According to DFT-r2SCAN, Li2CuP2O7 in C2/c (at 300 K) has a volumetric specific heat at constant volume of 2.19 MJ/(m³ K).
At the r²SCAN+rVV10 level, Ba₅P₈ in C2/m, #12 (300 K) shows a volumetric specific heat at constant volume of 1.29 MJ/(m³ K) and a third-order force as a percentage of the second-order force for classical thermal displacements of 20.